{"compound": "Al1 Li1 N4 Si1 Sn1", "space_group": "No. 7", "method": "r2SCAN", "unit-cell volume [Å³]": 179.7, "number of formula units Z": 2}
{"compound": "Ga1 Pt1 Zn2", "space_group": "No. 123", "method": "PBEsol", "unit-cell volume [Å³]": 58.40, "number of atoms in the cell": 4}
{"compound": "BaPtSe6", "space_group": "P-1", "method": "PBEsol", "unit-cell volume (Z = 1) [Å³]": 256.2}
{"compound": "Sb2 Sc2 Se1 Te5", "space_group": "No. 8", "method": "PBE+D3(BJ)", "unit-cell volume [Å³]": 592.1, "number of atoms in the cell": 20}
{"compound": "ScSi₂ (scandium disilicide)", "space_group": "No. 63", "method": "r²SCAN+rVV10", "unit-cell volume (12 atoms) [Å³]": 200.3}
{"compound": "Mn2 Os1", "space_group": "No. 63", "method": "r2SCAN", "unit-cell volume [Å³]": 161.4, "number of formula units Z": 4}
{"compound": "B2 PdCu", "space_group": "Pm-3m", "method": "PBEsol", "unit-cell volume [Å³]": 25.99, "number of atoms in the cell": 2}
{"compound": "TiAlSi", "space_group": "Cmcm", "method": "r2SCAN", "unit-cell volume (12 atoms) [Å³]": 179.0}
{"compound": "Cd1 Te2 Zn1", "space_group": "No. 156", "method": "PBE+D3", "unit-cell volume [Å³]": 375.1, "number of formula units Z": 3, "volume per atom [Å³]": 31.26}
{"compound": "Co4 Nb2 Ti1 Zn1", "space_group": "No. 123", "method": "PBEsol", "unit-cell volume (Z = 1) [Å³]": 104.2}
{"compound": "Al1 As1 S4", "space_group": "No. 112", "method": "r²SCAN+rVV10", "unit-cell volume [Å³]": 301.3, "number of formula units Z": 2}
{"compound": "Ge3Si7", "space_group": "R3m", "method": "GFN1-xTB (tight binding)", "unit-cell volume (hexagonal axes) [Å³]": 677.2, "number of formula units Z": 3}
{"compound": "PbSi", "space_group": "F-43m", "method": "PBE", "unit-cell volume [Å³]": 248.3, "number of formula units Z": 4, "volume per atom [Å³]": 31.04}
{"compound": "rock-salt SiC", "space_group": "Fm-3m", "method": "rev-vdW-DF2", "unit-cell volume [Å³]": 66.92, "number of atoms in the cell": 8}
{"compound": "I1 Sb2 Se8", "space_group": "No. 97", "method": "PBE", "unit-cell volume [Å³]": 1337, "number of atoms in the cell": 44}
{"compound": "As2 Hg1 Na2 Zn1", "space_group": "No. 115", "method": "PET-OMat-S (machine-learned potential)", "unit-cell volume (6 atoms) [Å³]": 138.1, "volume per atom [Å³]": 23.01}
{"compound": "B2 Mn1 Ti2", "space_group": "No. 127", "method": "r2SCAN", "unit-cell volume [Å³]": 103.3, "number of atoms in the cell": 10}
{"compound": "Ge1 In1 Sn4 Te6", "space_group": "No. 12", "method": "PBEsol", "unit-cell volume [Å³]": 715.0, "number of formula units Z": 2, "volume per atom [Å³]": 29.79}
{"compound": "ordered SnSe₀.₅Te₀.₅", "space_group": "No. 12", "method": "rev-vdW-DF2", "unit-cell volume [Å³]": 469.7, "number of atoms in the cell": 16}
{"compound": "Fr2 Li1 Ta1 Te4", "space_group": "No. 70", "method": "r²SCAN+rVV10", "unit-cell volume (64 atoms) [Å³]": 2683}
{"compound": "TaReIr", "space_group": "I41/amd", "method": "r2SCAN", "unit-cell volume (Z = 8) [Å³]": 371.3}
{"compound": "K1 Ni1 Sb1", "space_group": "No. 62", "method": "r2SCAN", "unit-cell volume [Å³]": 339.2, "number of formula units Z": 4, "volume per atom [Å³]": 28.27}
{"compound": "akimotoite (magnesium metasilicate)", "space_group": "No. 148", "method": "PBE", "unit-cell volume (hexagonal axes, 30 atoms) [Å³]": 271.8}
{"compound": "Al2 As1 In2 P3", "space_group": "No. 25", "method": "PET-MAD-S 1.6 (machine-learned potential)", "unit-cell volume [Å³]": 188.6, "number of formula units Z": 1}
{"compound": "Al2 Ta1 Ti1", "space_group": "No. 123", "method": "r2SCAN", "unit-cell volume (Z = 1) [Å³]": 65.29}
{"compound": "Co5 Mn1 O12", "space_group": "No. 12", "method": "PBE+D3(BJ)", "unit-cell volume (36 atoms) [Å³]": 366.6}
{"compound": "Li2BC", "space_group": "R3m", "method": "r2SCAN", "unit-cell volume (hexagonal axes, 12 atoms) [Å³]": 119.8}
{"compound": "Ge2 Ru1", "space_group": "No. 12", "method": "r2SCAN", "unit-cell volume [Å³]": 186.8, "number of formula units Z": 4}
{"compound": "Ag2 S2 Se2 Si1 Zn1", "space_group": "No. 42", "method": "PBEsol", "unit-cell volume (32 atoms) [Å³]": 697.0}
{"compound": "AlCrO2", "space_group": "R-3m", "method": "HSE06", "unit-cell volume (hexagonal axes, Z = 3) [Å³]": 125.5}
{"compound": "Ga1 Lu4 Mg3", "space_group": "No. 123", "method": "r2SCAN", "unit-cell volume [Å³]": 194.7, "number of atoms in the cell": 8}
{"compound": "ZnSnF₆ (zinc hexafluorostannate)", "space_group": "No. 148", "method": "r2SCAN", "unit-cell volume (hexagonal axes, Z = 3) [Å³]": 318.7}